DFT results

Crystal  Space group  Method  Remark  Result
chromium ditelluride  Pa$\bar{3}$, cubic  WC  other calculations of this phase find no net moment  M$_{tot}$ 2.75 μB per formula unit
Lu$_{2}$Mn$_{3}$O$_{6}$  P$\bar{1}$, triclinic  DFT (r2SCAN)  -  net magnetic moment 0.00 μB/formula unit
Cs3In13As10  R3m  r2SCAN+rVV10  -  magnetic moment 0.00 μB per formula unit
GaAl3O6  Imma  hybrid DFT (HSE06)  -  magnetic moment 0.00 μB per formula unit
CdGeLi$_{2}$  P$\bar{3}$m1, trigonal  DFT (r2SCAN)  -  total magnetic moment per formula unit 0.00 μB
Si3P4  I-42m  DFT (r2SCAN)  -  net moment 0.00 μB/formula unit
BiGaN$_{2}$Zr$_{3}$  Imm2, orthorhombic  DFT (r2SCAN)  -  net moment 0.00 μB/formula unit
Cu$_{7}$GaLa$_{6}$O$_{14}$  R$\bar{3}$, rhombohedral  r2SCANh  -  magnetic moment 0.00 μB/formula unit
ClF$_{4}$H$_{4}$K  I4$_{1}$/a, tetragonal  r2SCAN+rVV10  -  net magnetic moment 0.00 μB/formula unit
LiMn2ScO6  R3  r2SCAN+U  the magnetic order is undecided  magnetic moment 6.0 μB per formula unit
AsPRb$_{2}$Zn$_{2}$  P$\bar{6}$m2, hexagonal  r2SCAN+rVV10  -  magnetic moment 0.00 μB per formula unit
C-type yttrium oxide  -  DFT (r2SCAN)  -  magnetic moment 0.00 μB/formula unit
LiFe2TiO6  P1  r2SCAN+U  -  total spin moment 1.0 μB/formula unit
FeMoPt$_{2}$  P4/mmm, tetragonal  hybrid DFT (HSE06)  another spin order may be lower  total spin moment per formula unit 3.59 μB
Ag$_{3}$EuHg$_{2}$  Cmmm, orthorhombic  LDA (VWN)  another spin order may be lower  total spin moment 7.07 μB per formula unit
Al$_{4}$W  Cm, monoclinic  DFT (r2SCAN)  -  net magnetic moment 0.00 μB/formula unit
B2 sodium chloride  Pm$\bar{3}$m, cubic  r2SCAN+rVV10  -  magnetic moment 0.00 μB per formula unit
Li3V3TiO8  P21/c  DFT (r2SCAN)  -  net moment 0.00 μB/formula unit
full-Heusler Ga$_{2}$IrLi  -  DFT (PBE)  -  total spin moment 0.00 μB per formula unit
molybdenum trioxide-II  -  r2SCAN+U  -  total magnetic moment per formula unit 0.00 μ_B
N$_{3}$Ta$_{2}$W  P$\bar{6}$2m, hexagonal  DFT (r2SCAN)  -  net magnetic moment 0.00 μB/formula unit
Mg$_{30}$NbO$_{32}$V  P4/mmm, tetragonal  r2SCAN+U  -  total spin moment 0.00 μB per formula unit
EuO$_{4}$SiSr  Cmcm, orthorhombic  DFT (r2SCAN)  the magnetic order is undecided  total magnetic moment 7.0 μB/formula unit
Ga$_{2}$STe$_{2}$  Imm2, orthorhombic  r2SCAN+rVV10  -  total magnetic moment per formula unit 0.00 μ_B
HgZn2Se3  Cc  DFT (r2SCAN)  -  net moment 0.00 μB/formula unit
BaS$_{6}$SrV$_{2}$  P$\bar{6}$m2, hexagonal  hybrid DFT (HSE06)  another spin order may be lower  total magnetic moment 2.0 μB per formula unit
RuIr11  Cmmm  DFT (r2SCAN)  -  net moment 0.00 μB/formula unit
Li$_{2}$MnO$_{12}$W$_{3}$  P2/c, monoclinic  r2SCAN+U  -  magnetic moment per formula unit 0.00 μB
Ba$_{4}$O$_{12}$U$_{3}$Y  C2/m, monoclinic  r2SCAN+U  -  total spin moment 5.0 μB per formula unit
Ge$_{3}$MoRu$_{4}$  I4/mmm, tetragonal  SCAN  another spin order may be lower  total magnetic moment 1.67 μB/formula unit
BeTe$_{4}$Zn$_{3}$  I$\bar{4}$2m, tetragonal  r2SCAN+rVV10  -  total magnetic moment per formula unit 0.00 μB
wurtzite manganese sulfide  -  r2SCAN+rVV10  -  net moment per formula unit 0.00 μB